| Formula | Symmetry | Functional | Remark | Result |
|---|---|---|---|---|
| B4 Nb3 | Immm | r2SCAN+rVV10+SOC | - | unit cell volume 145.8 Å³; number of formula units Z 2; volume per atom 10.41 Å³ |
| Sr2ZnBiN | P21/m | r2SCAN+rVV10 | - | unit cell volume 254.5 Å³; number of atoms in the cell 10 |
| P1 Sb1 Ti2 | P6$_{3}$/mmc | r2SCAN | - | unit cell volume 144.1 Å³; number of formula units Z 2 |
| Cl1 O3 Pb1 V1 | Pnma | RPBE | it relaxed far from the starting structure | unit cell volume 552.2 Å³; number of atoms in the cell 24; volume per atom 23.01 Å³ |
| In2TaSbO8 | Cm | PBE | - | unit cell volume (24 atoms) 323.2 Å³ |
| Ac1 K1 Mn1 O6 W1 | Pc | HSE06 | - | unit cell volume (Z = 2) 264.8 Å³; volume per atom 13.24 Å³ |
| half-Heusler lithium zinc phosphide | - | PBEsol | - | unit cell volume (12 atoms) 181.9 Å³ |
| CuInAg | I4mm | LDA | - | unit cell volume (Z = 2) 96.56 Å³; volume per atom 16.09 Å³ |
| ZnCd4S4Te | I-4 | r2SCAN | - | unit cell volume 513.9 Å³; number of formula units Z 2 |
| ordered Mg$_{0.5}$Zn$_{0.5}$O | Cmmm | PET-OMat-S (machine-learned potential) | - | unit cell volume (16 atoms) 205.9 Å³ |
| Fe3 Pd12 Pt1 | P4/mmm | r2SCAN | - | unit cell volume 232.6 Å³; number of atoms in the cell 16; volume per atom 14.54 Å³ |
| B4 Ga1 P2 Sb3 | R3m | PBEsol | - | unit cell volume (hexagonal axes, 30 atoms) 517.0 Å³ |
| Cu1 Nb1 | Pm$\bar{3}$m | revPBE | - | unit cell volume 31.06 Å³; number of atoms in the cell 2 |
| RbCoO2 | I-42d | r2SCAN | - | unit cell volume 254.1 Å³; number of atoms in the cell 16 |
| Ga2 Hf1 | Cmcm | r2SCAN | - | unit cell volume 212.9 Å³; number of atoms in the cell 12 |
| ordered Hf$_{0.25}$Zr$_{0.75}$O$_{2}$ | P$\bar{4}$2m | SevenNet-0 (machine-learned potential) | - | unit cell volume (12 atoms) 139.5 Å³ |
| ZnTe | F-43m | optB88-vdW | - | unit cell volume (Z = 4) 243.1 Å³ |
| Ga3 Ge2 Pd1 Sc3 | P$\bar{6}$2m | LDA | - | unit cell volume (Z = 1) 148.8 Å³ |
| ordered Sn$_{0.25}$Si$_{0.125}$Ge$_{0.625}$ | Cm | vdW-DF2 | - | unit cell volume 462.1 Å³; number of atoms in the cell 16; volume per atom 28.88 Å³ |
| Al1 Ga3 H4 Si4 Sr4 | P3m1 | PET-OMat-S (machine-learned potential) | - | unit cell volume 303.6 Å³; number of atoms in the cell 16 |
| Hg2 Mg1 Mn2 Te5 | Imm2 | HSE06 | not the ground state | unit cell volume 679.0 Å³; number of formula units Z 2 |
| CaH2 | P42/mnm | PBEsol | - | unit cell volume 91.29 Å³; number of formula units Z 2 |
| AlInF4 | C2/c | r2SCAN | - | unit cell volume 321.8 Å³; number of formula units Z 4 |
| Cu2 Li1 S1 Se3 V1 | Cm | PET-OMat-S (machine-learned potential) | - | unit cell volume (Z = 2) 374.7 Å³; volume per atom 23.42 Å³ |
| K2CuAuI6 | I4/mmm | r2SCAN+rVV10 | - | unit cell volume (Z = 2) 750.4 Å³ |
| Al1 N2 Nb4 Si1 | P$\bar{6}$m2 | PET-MAD-S 1.6 (machine-learned potential) | - | unit cell volume (Z = 1) 109.6 Å³ |
| Ti12Cu3Ni | I4/mmm | r2SCAN | - | unit cell volume 497.8 Å³; number of atoms in the cell 32; volume per atom 15.56 Å³ |
| Al1 Mn3 O8 Tl1 | R$\bar{3}$m | r2SCAN+rVV10 | - | unit cell volume (hexagonal axes) 555.0 Å³; number of formula units Z 3 |
| N5 Nb1 W1 Zr1 | P2$_{1}$ | r2SCAN | - | unit cell volume 423.4 Å³; number of formula units Z 4 |
| Mo1 Re1 S4 | C2/m | rev-vdW-DF2 | - | unit cell volume 422.7 Å³; number of formula units Z 4; volume per atom 17.61 Å³ |
| 3R-CuRhO$_{2}$ | - | PET-OMAD-S (machine-learned potential) | - | unit cell volume (hexagonal axes) 138.1 Å³; number of formula units Z 3; volume per atom 11.51 Å³ |
| Y1 Zn3 | Pm$\bar{3}$m | HSE06 | - | unit cell volume 78.72 Å³; number of atoms in the cell 4; volume per atom 19.68 Å³ |